amorphous Ti3Zr2
functional: r²SCAN
remark: a learned potential made the glass; some cells are partly ordered
harmonic heat capacity (500 K): 0.374 J/(g K)
harmonic heat capacity (600 K): 0.377 J/(g K)

half-Heusler ScNiBi [#216]
functional: r²SCAN
remark: signs depend on the cell's orientation
piezoelectric strain coefficient (d14): -2.1 pC/N

Sc6SnAs2Te3 [#12]
functional: r²SCAN
unscreened plasma energy of free electrons: 3.15 eV
least unscreened plasma energy over polarisations: 2.49 eV
lowest plasmon: 16.45 eV
sunlight absorbed by an opaque piece: 60 %
daylight through a 10 nm film: 42 %
width of hyperbolic range: 0.00 eV

2H-MoS2 [#194], Va(Mo)-O(S) complex
functional: HSE06
remark: O_S–v_Mo(-3) may not be converged; at or just beyond a band edge in HSE06
transition level above valence band (-2/-3): 1.44 eV
transition level below conduction band (-2/-3): -0.01 eV